Simulation summary

r²SCAN gives Pt3In2Ga2 (space group C2/m) an average Bader volume of Pt of 21.5 Å^3, an average Bader volume of In of 17.8 Å^3 and an average Bader volume of Ga of 12.8 Å^3.
r²SCAN+rVV10 predicts that C13H14N4S (space group Pc) has an average Bader volume of C of 9.9 Å^3, an average Bader volume of H of 5.9 Å^3, an average Bader volume of N of 15.1 Å^3 and an average Bader volume of S of 29.6 Å^3.
r²SCAN+rVV10 gives La4SnAs2Se (space group P2/m) an average Bader volume of La of 23.8 Å^3, an average Bader volume of Sn of 42.2 Å^3, an average Bader volume of As of 36.0 Å^3 and an average Bader volume of Se of 35.5 Å^3.
r²SCAN+rVV10 predicts that C14H18Cl2N2O2 (space group P-1) has an average Bader volume of C of 8.4 Å^3, an average Bader volume of H of 5.7 Å^3, an average Bader volume of O of 17.2 Å^3, an average Bader volume of N of 13.6 Å^3 and an average Bader volume of Cl of 30.1 Å^3.
r²SCAN gives weberite-type Gd3NbO7 (space group Cmcm) an average Bader volume of Gd of 14.5 Å^3, an average Bader volume of Nb of 8.7 Å^3 and an average Bader volume of O of 13.7 Å^3.
r²SCAN gives Sc2MgRh4In (space group P4/mmm) an average Bader volume of Sc of 9.8 Å^3, an average Bader volume of Mg of 5.3 Å^3, an average Bader volume of Rh of 21.8 Å^3 and an average Bader volume of In of 15.8 Å^3.
r²SCAN predicts that VFe5Al4 (space group P4/mmm) has an average Bader volume of V of 8.8 Å^3, an average Bader volume of Fe of 16.4 Å^3 and an average Bader volume of Al of 8.3 Å^3.
r²SCAN+U gives CuCdPtO4 (space group Imma) an average Bader volume of Cu of 9.9 Å^3, an average Bader volume of Cd of 16.6 Å^3, an average Bader volume of Pt of 12.7 Å^3 and an average Bader volume of O of 11.7 Å^3.
r²SCAN gives SrCa5Pd6 (space group Immm) an average Bader volume of Sr of 18.3 Å^3, an average Bader volume of Ca of 13.6 Å^3 and an average Bader volume of Pd of 29.9 Å^3.
r²SCAN predicts that Ag2GaS3 (space group Cc) has an average Bader volume of Ag of 21.1 Å^3, an average Bader volume of Ga of 12.7 Å^3 and an average Bader volume of S of 25.6 Å^3.
r²SCAN predicts that CaCuZn3 (space group Cmcm) has an average Bader volume of Ca of 14.2 Å^3, an average Bader volume of Cu of 15.8 Å^3 and an average Bader volume of Zn of 18.6 Å^3.
r²SCAN predicts that TiPtSi (space group P21/m) has an average Bader volume of Ti of 10.1 Å^3, an average Bader volume of Pt of 21.1 Å^3 and an average Bader volume of Si of 13.2 Å^3.
r²SCAN gives ScNiIn2 (space group Cmcm) an average Bader volume of Sc of 12.7 Å^3, an average Bader volume of Ni of 17.6 Å^3 and an average Bader volume of In of 22.8 Å^3.
r²SCAN predicts that LaNbO4 (lanthanum orthoniobate) (space group I41/amd) has an average Bader volume of La of 18.1 Å^3, an average Bader volume of Nb of 11.8 Å^3 and an average Bader volume of O of 17.3 Å^3.
r²SCAN predicts that MnFe3Rh4 (space group P4/mmm) has an average Bader volume of Mn of 10.3 Å^3, an average Bader volume of Fe of 10.4 Å^3 and an average Bader volume of Rh of 16.9 Å^3.
r²SCAN+U+rVV10 predicts that CuPdBr4 (space group C2/m) has an average Bader volume of Cu of 12.7 Å^3, an average Bader volume of Pd of 18.5 Å^3 and an average Bader volume of Br of 31.8 Å^3.
r²SCAN gives Tl3Sc(PO4)2 (space group P-3m1) an average Bader volume of Tl of 26.6 Å^3, an average Bader volume of Sc of 8.3 Å^3, an average Bader volume of P of 2.7 Å^3 and an average Bader volume of O of 15.0 Å^3.
r²SCAN+rVV10 predicts that Rb3Ce2InSe6 (space group C2/m) has an average Bader volume of Rb of 28.7 Å^3, an average Bader volume of Ce of 21.5 Å^3, an average Bader volume of In of 17.8 Å^3 and an average Bader volume of Se of 38.5 Å^3.
r²SCAN gives CaCd2O3 (space group P-3m1) an average Bader volume of Ca of 11.2 Å^3, an average Bader volume of Cd of 14.2 Å^3 and an average Bader volume of O of 13.2 Å^3.
r²SCAN+U gives YBi2MnO6 (space group P1) an average Bader volume of Y of 12.4 Å^3, an average Bader volume of Bi of 20.0 Å^3, an average Bader volume of Mn of 8.7 Å^3 and an average Bader volume of O of 14.0 Å^3.
r²SCAN+rVV10 gives In4Sn4Bi3 (space group P-1) an average Bader volume of In of 25.9 Å^3, an average Bader volume of Sn of 28.2 Å^3 and an average Bader volume of Bi of 31.8 Å^3.
r²SCAN+U+rVV10 gives C14H20MnN2O14 (space group P-1) an average Bader volume of N of 7.0 Å^3, an average Bader volume of H of 3.3 Å^3, an average Bader volume of Mn of 10.3 Å^3, an average Bader volume of C of 9.4 Å^3 and an average Bader volume of O of 17.0 Å^3.
r²SCAN predicts that Sr3Ga2ZrO8 (space group P-3m1) has an average Bader volume of Sr of 17.3 Å^3, an average Bader volume of Ga of 8.7 Å^3, an average Bader volume of Zr of 9.6 Å^3 and an average Bader volume of O of 15.4 Å^3.
r²SCAN+U gives CaMoSbO6 (space group C2/c) an average Bader volume of Ca of 12.6 Å^3, an average Bader volume of Mo of 9.5 Å^3, an average Bader volume of Sb of 9.1 Å^3 and an average Bader volume of O of 14.8 Å^3.